First-principles data

TiTaAlC [P6_3mc, No. 186]; r2SCAN; elastic shear modulus: 134 GPa; Young modulus: 321 GPa